ZnTaO3F [P-1], Li on Zn's site, in the growth that favours it most; r2SCAN with HSE06 band edges (remark: further charges may be stable); formation energy with the Fermi level at midgap 0.52 eV